Calculated properties

Compound  Symmetry  Method  Resistivity times mean free path along worst axis [×10⁻¹⁶ Ω m²]
Mg2CuAu8 intermetallic  #71  r2SCAN  15.6